Computed values

PET-OMat-S (machine-learned potential) run on orthorhombic Zr2TiV3O2 [Imm2] (remark: doubtful: the cell and its end members may not have kept one structure) finished: mixing energy relative to ZrTi2O and ZrV2O in the Cmmm structure = -14.20 meV per atom